| Compound | Symmetry | Theory | Remark | Result |
|---|---|---|---|---|
| monoclinic C16H14K2N6O5 | C2 | DFT-r2SCAN | - | powder SHG coefficient 0.46 pm/V; largest second-harmonic generation d coefficient for all-parallel polarisations 0.73 pm/V; Miller δ 0.098 pm/V |
| monoclinic TlMnH2Cl8 | C2/m | r2SCAN+U+rVV10 | - | EFG Vzz (Tl) 22.8 ×10²¹ V/m²; electric field gradient asymmetry η at the thallium nucleus 0.19; EFG Vzz (Mn) 2.32 ×10²¹ V/m²; electric field gradient asymmetry η at the manganese nucleus 0.06; absolute value of the nuclear quadrupole coupling constant of manganese 18.5 MHz; highest zero-field quadrupole resonance frequency of the Mn nuclei 5.56 MHz |
| tetragonal LaOs2Si2 | I4/mmm | DFT-r2SCAN | metallic, and in good metals electrons carry most of the heat | Wiedemann–Franz electronic thermal conductivity at 300 K 39 W m⁻¹ K⁻¹; Pugh's ratio B/G 1.59; longitudinal sound velocity 4.91 km/s; transverse acoustic velocity 2.87 km/s; average sound velocity 3.18 km/s; ΘD 362 K; minimum lattice thermal conductivity κ_min 0.86 W m⁻¹ K⁻¹ |
| monoclinic SmCH | C2/m | DFT-r2SCAN | - | density of states at the Fermi energy 0.21 per eV per atom |